First-principles data

Formula; Space group; Method; Result
lithium tetrafluoroberyllate (Li2BeF4); Fd-3m, #227; r2SCAN+rVV10; "volume of the unit cell 454.7 Å³; number of formula units Z 8; volume per atom 8.120 Å³"
Li5BCH2; P-6m2, #187; r²SCAN; volume of the unit cell (9 atoms) 89.82 Å³
Cd2Ba3Li2S6; P-3m1, #164; r2SCAN+rVV10; volume of the unit cell (Z = 1) 338.5 Å³
NbTaK2O6; P4/mmm, #123; GGA-PBEsol; "volume of the unit cell 126.9 Å³; number of formula units Z 1"
Rb3TlCu2Nb2O2Te6; P21; HSEsol; "volume of the unit cell 1044 Å³; number of formula units Z 2; volume per atom 32.61 Å³"
Hg3PbSe2Te2; Cm, #8; GGA-PBEsol; "volume of the unit cell (Z = 2) 530.1 Å³; volume per atom 33.13 Å³"
ordered Cs0.5K0.5F; R-3m, #166; HSE06; volume of the unit cell (hexagonal axes, 12 atoms) 280.9 Å³
YSc2Mg; P4/mmm; r²SCAN; "volume of the unit cell 105.4 Å³; number of atoms in the cell 4"
ordered GeS0.5Se0.5; P4/mmm, #123; GGA-PBE; "volume of the unit cell 85.78 Å³; number of atoms in the cell 4"
Hf2K2O5; C2/m, #12; r²SCAN; "volume of the unit cell (18 atoms) 325.1 Å³; volume per atom 18.06 Å³"
RbPd2Tl; Cmmm; r²SCAN; "volume of the unit cell (8 atoms) 244.4 Å³; volume per atom 30.55 Å³"
AlMnSi; P4/nmm, #129; r²SCAN; "volume of the unit cell (6 atoms) 71.52 Å³; volume per atom 11.92 Å³"
Li2Cr3TeO8; R-3m; GGA-PBEsol; volume of the unit cell (hexagonal axes, Z = 3) 452.6 Å³
chalcopyrite magnesium silicon arsenide; I-42d, #122; WC; "volume of the unit cell 381.5 Å³; number of atoms in the cell 16"
YScIn2N4; R-3m; SCAN+rVV10; "volume of the unit cell (hexagonal axes, Z = 3) 305.1 Å³; volume per atom 12.71 Å³"
Rb3Nb2AsSe11; Cc; vdW-DF-cx; volume of the unit cell (68 atoms) 1944 Å³
Hf4AuC2Bi; P-6m2, #187; r²SCAN; volume of the unit cell (Z = 1) 137.7 Å³
Y2OBr2; C2/m, #12; rVV10; "volume of the unit cell (20 atoms) 515.3 Å³; volume per atom 25.77 Å³"
rutile stannic oxide; -; r²SCAN; "volume of the unit cell (6 atoms) 72.87 Å³; volume per atom 12.14 Å³"
ZnCa4Ba; P4/mmm, #123; optB88-vdW; volume of the unit cell (Z = 1) 230.6 Å³
ZnNiCoZr; F-43m, #216; PET-OMat-S (machine-learned potential); "volume of the unit cell 224.2 Å³; number of formula units Z 4"
Mo3W; Cmmm, #65; GGA-PBEsol; "volume of the unit cell 123.7 Å³; number of formula units Z 2; volume per atom 15.46 Å³"
LuCsO2; P6_3/mmc, #194; r2SCAN+rVV10; "volume of the unit cell 140.2 Å³; number of atoms in the cell 8"
FeSi4P4; P1, #1; SevenNet-l3i5 (machine-learned potential); "volume of the unit cell (Z = 1) 143.9 Å³; volume per atom 15.99 Å³"
ScIn2AlO6; R3; GGA-PBE; volume of the unit cell (hexagonal axes, 30 atoms) 350.5 Å³
gallium antimonate (GaSbO4); Pnc2, #30; r²SCAN; "volume of the unit cell 127.0 Å³; number of formula units Z 2; volume per atom 10.58 Å³"
BiAu2SbSe4; Cc, #9; GGA-PBE; "volume of the unit cell 1028 Å³; number of formula units Z 4; volume per atom 32.11 Å³"
Hf4AlSnC2; P-6m2; r²SCAN; "volume of the unit cell (Z = 1) 135.3 Å³; volume per atom 16.92 Å³"
Ga2Ag2Ba; I4/mmm, #139; r2SCAN-L; "volume of the unit cell (Z = 2) 237.6 Å³; volume per atom 23.76 Å³"
MgHgS2; I-42d; TPSS; "volume of the unit cell 398.0 Å³; number of formula units Z 4"
La3AsS3; P21/m; HSE06; volume of the unit cell (Z = 2) 405.5 Å³
Cu4Al5; P-1; GGA-PBEsol; volume of the unit cell (Z = 1) 121.8 Å³